Simulation summary

Compound, Space group, measured, Functional, Result
C12H17NO4S, P21, -, r2SCAN+rVV10 shifted to the HSE06 gap, long-wavelength refractive index 1.69; electronic dielectric constant 2.85; refractive index at 589 nm 1.71; double refraction at long wavelengths 0.126; Δn(589 nm) 0.139; Abbe number 36
cesium thallium oxide (Cs₃TlO₃), "C2/m, No. 12", -, r2SCAN+rVV10 shifted to the HSE06 gap, long-wavelength refractive index 1.92; electronic dielectric constant 3.68; refractive index at 589 nm 2.00; double refraction at long wavelengths 0.098; Δn(589 nm) 0.119; Abbe number 14
lithium calcium nitride (Li₄CaN₂), "I4₁/amd, No. 141", -, r2SCAN shifted to the HSE06 gap, long-wavelength refractive index 2.24; electronic dielectric constant 5.02; refractive index at 589 nm 2.49; double refraction at long wavelengths 0.034; Δn(589 nm) 0.078; direct absorption onset at α = 1 μm⁻¹ 2.48 eV
C₂₄H₁₈Cl₄N₂O₈, "P1̄, No. 2", -, r2SCAN+rVV10 shifted to the HSE06 gap, long-wavelength refractive index 1.89; electronic dielectric constant 3.57; refractive index at 589 nm 1.99; double refraction at long wavelengths 0.446; Δn(589 nm) 0.531; direct absorption onset at α = 1 μm⁻¹ 1.60 eV
calcium phosphide (Ca₃P₂), "C2/m, No. 12", -, r2SCAN+rVV10 shifted to the HSE06 gap, long-wavelength refractive index 2.54; electronic dielectric constant 6.44; refractive index at 589 nm 2.85; double refraction at long wavelengths 0.062; Δn(589 nm) 0.089; direct absorption onset at α = 1 μm⁻¹ 2.71 eV
lanthanum silver tin telluride (LaAgSnTe₃), "P2₁/m, No. 11", -, r2SCAN+rVV10 shifted to the HSE06 gap, long-wavelength refractive index 3.55; electronic dielectric constant 12.6; refractive index at 589 nm 4.66; double refraction at long wavelengths 0.218; Δn(589 nm) 0.688; direct absorption onset at α = 1 μm⁻¹ 1.54 eV
Li₄Mn₃NiO₁₆P₄, "Pm, No. 6", -, r2SCAN+U shifted to the HSE06 gap, long-wavelength refractive index 1.68; electronic dielectric constant 2.81; refractive index at 589 nm 1.69; double refraction at long wavelengths 0.010; Δn(589 nm) 0.010; Abbe number 61
Na3PO4·3H2O, R3, -, r2SCAN shifted to the HSE06 gap, long-wavelength refractive index 1.52; electronic dielectric constant 2.30; refractive index at 589 nm 1.53; double refraction at long wavelengths 0.018; Δn(589 nm) 0.019; Abbe number 80
BrI₃Pb₂, "P6₃mc, No. 186", -, r2SCAN+rVV10 shifted to the HSE06 gap, long-wavelength refractive index 2.40; electronic dielectric constant 5.77; refractive index at 589 nm 2.58; double refraction at long wavelengths 0.053; Δn(589 nm) 0.069; Abbe number 11
dysprosium erbium chloride (DyErCl₆), "C2, No. 5", -, r2SCAN+rVV10 shifted to the HSE06 gap, long-wavelength refractive index 1.74; electronic dielectric constant 3.01; refractive index at 589 nm 1.76; double refraction at long wavelengths 0.029; Δn(589 nm) 0.032; Abbe number 40
potassium tantalum sulfide (KTaS₅), "P2₁/c, No. 14", -, r2SCAN shifted to the HSE06 gap, long-wavelength refractive index 2.48; electronic dielectric constant 6.13; refractive index at 589 nm 2.73; double refraction at long wavelengths 0.233; Δn(589 nm) 0.404; direct absorption onset at α = 1 μm⁻¹ 2.50 eV
C₆H₃FeN₂O₅, "C2/c, No. 15", -, r2SCAN+rVV10 shifted to the HSE06 gap, long-wavelength refractive index 1.86; electronic dielectric constant 3.48; refractive index at 589 nm 1.96; double refraction at long wavelengths 0.280; Δn(589 nm) 0.283; direct absorption onset at α = 1 μm⁻¹ 2.19 eV
rubidium potassium calcium fluoride (Rb₂KCaF₅), "P4/mmm, No. 123", -, r2SCAN shifted to the HSE06 gap, long-wavelength refractive index 1.41; electronic dielectric constant 1.98; refractive index at 589 nm 1.41; double refraction at long wavelengths 0.002; Δn(589 nm) 0.002; Abbe number 93
Ca4NpN5, I4/m, -, r2SCAN shifted to the HSE06 gap, long-wavelength refractive index 2.48; electronic dielectric constant 6.16; refractive index at 589 nm 2.67; double refraction at long wavelengths 0.088; Δn(589 nm) 0.028; direct absorption onset at α = 1 μm⁻¹ 2.65 eV
O₈P₂SnSrZn, "P1̄, No. 2", -, r2SCAN shifted to the HSE06 gap, long-wavelength refractive index 1.76; electronic dielectric constant 3.11; refractive index at 589 nm 1.80; double refraction at long wavelengths 0.045; Δn(589 nm) 0.055; Abbe number 30
Li3CoMnO5, C2/m, -, r2SCAN+U shifted to the HSE06 gap, long-wavelength refractive index 2.21; electronic dielectric constant 4.90; refractive index at 589 nm 2.31; double refraction at long wavelengths 0.196; Δn(589 nm) 0.228; Abbe number 18
Cs₄Np₃O₁₇Si₄, "C2/m, No. 12", -, r2SCAN shifted to the HSE06 gap, long-wavelength refractive index 2.16; electronic dielectric constant 4.67; refractive index at 589 nm 1.84; double refraction at long wavelengths 0.976; Δn(589 nm) 0.148; direct absorption onset at α = 1 μm⁻¹ 0.92 eV
Pb5S2I6, C2/m, -, r2SCAN shifted to the HSE06 gap + SOC, long-wavelength refractive index 2.76; electronic dielectric constant 7.64; refractive index at 589 nm 3.22; double refraction at long wavelengths 0.152; Δn(589 nm) 0.243; direct absorption onset at α = 1 μm⁻¹ 2.26 eV
zinc phosphide (ZnP₄), "P4₁2₁2, No. 92", -, r2SCAN shifted to the HSE06 gap, long-wavelength refractive index 3.52; electronic dielectric constant 12.4; refractive index at 589 nm 3.95; double refraction at long wavelengths 0.078; Δn(589 nm) 0.112; direct absorption onset at α = 1 μm⁻¹ 1.59 eV
Cs-Na-Tl-Bi compound Cs₂NaTlBi₂, "Ibam, No. 72", -, r2SCAN+rVV10 shifted to the HSE06 gap, long-wavelength refractive index 3.45; electronic dielectric constant 11.9; refractive index at 589 nm 2.86; double refraction at long wavelengths 0.473; Δn(589 nm) 0.576; direct absorption onset at α = 1 μm⁻¹ 0.78 eV
Li5PS4Cl2, Amm2, -, r2SCAN shifted to the HSE06 gap, long-wavelength refractive index 1.95; electronic dielectric constant 3.82; refractive index at 589 nm 2.00; double refraction at long wavelengths 0.027; Δn(589 nm) 0.032; Abbe number 27
palladium fluoride (PdF₅), "C2/c, No. 15", -, r2SCAN+rVV10 shifted to the HSE06 gap, long-wavelength refractive index 2.60; electronic dielectric constant 6.77; refractive index at 589 nm 2.12; double refraction at long wavelengths 0.268; Δn(589 nm) 1.716; direct absorption onset at α = 1 μm⁻¹ 1.45 eV
BaSr11Al4O16F4, P422, -, r2SCAN shifted to the HSE06 gap, long-wavelength refractive index 1.76; electronic dielectric constant 3.10; refractive index at 589 nm 1.78; double refraction at long wavelengths 0.011; Δn(589 nm) 0.012; Abbe number 52
barium cadmium arsenide (Ba₂Cd₂As₃), "C2/m, No. 12", -, r2SCAN+rVV10 shifted to the HSE06 gap, long-wavelength refractive index 3.31; electronic dielectric constant 11.0; refractive index at 589 nm 3.79; double refraction at long wavelengths 0.229; Δn(589 nm) 0.390; direct absorption onset at α = 1 μm⁻¹ 0.74 eV
barium magnesium aluminum arsenide (Ba₂MgAl₂As₄), "C2/m, No. 12", -, r2SCAN+rVV10 shifted to the HSE06 gap, long-wavelength refractive index 3.10; electronic dielectric constant 9.63; refractive index at 589 nm 3.77; double refraction at long wavelengths 0.094; Δn(589 nm) 0.684; direct absorption onset at α = 1 μm⁻¹ 1.40 eV
C₄H₃AgN₂O, "P2₁/c, No. 14", -, r2SCAN+rVV10 shifted to the HSE06 gap, long-wavelength refractive index 1.95; electronic dielectric constant 3.79; refractive index at 589 nm 2.01; double refraction at long wavelengths 0.392; Δn(589 nm) 0.437; Abbe number 21
rubidium potassium copper antimonide (Rb₃K₂CuSb₂), "R3̄m, No. 166", -, r2SCAN+rVV10 shifted to the HSE06 gap, long-wavelength refractive index 2.49; electronic dielectric constant 6.22; refractive index at 589 nm 3.14; double refraction at long wavelengths 0.371; Δn(589 nm) 0.830; direct absorption onset at α = 1 μm⁻¹ 2.19 eV
FrO₁₈P₆VZn, "P1, No. 1", -, r2SCAN+U shifted to the HSE06 gap, long-wavelength refractive index 1.56; electronic dielectric constant 2.44; refractive index at 589 nm 1.57; double refraction at long wavelengths 0.029; Δn(589 nm) 0.031; Abbe number 66
Li3FeV(P2O7)2, P1, -, r2SCAN+U shifted to the HSE06 gap, long-wavelength refractive index 1.62; electronic dielectric constant 2.63; refractive index at 589 nm 1.64; double refraction at long wavelengths 0.038; Δn(589 nm) 0.044; direct absorption onset at α = 1 μm⁻¹ 4.25 eV
AgAsS₂, "P2₁, No. 4", "AgAsS2 (smithite, C2/c): refractive index = 3.27 (at 589 nm, single value for biaxial crystal); AgAsS2 (trechmannite, R-3): size of the birefringence = 0.05 (at 589 nm)", r2SCAN shifted to the HSE06 gap, long-wavelength refractive index 2.90; electronic dielectric constant 8.40; refractive index at 589 nm 3.34; double refraction at long wavelengths 0.335; Δn(589 nm) 0.586; direct absorption onset at α = 1 μm⁻¹ 2.05 eV
Al₂CO, "Pna2₁, No. 33", "Al2CO (hexagonal, P63mc): refractive index = 2.16 (at 589 nm, along c)", r2SCAN shifted to the HSE06 gap, long-wavelength refractive index 2.17; electronic dielectric constant 4.71; refractive index at 589 nm 2.24; double refraction at long wavelengths 0.047; Δn(589 nm) 0.054; Abbe number 25
cesium potassium rhenium fluoride (CsKReF₆), "P3̄1c, No. 163", -, r2SCAN shifted to the HSE06 gap, long-wavelength refractive index 1.43; electronic dielectric constant 2.04; refractive index at 589 nm 1.44; double refraction at long wavelengths 0.009; Δn(589 nm) 0.010; Abbe number 70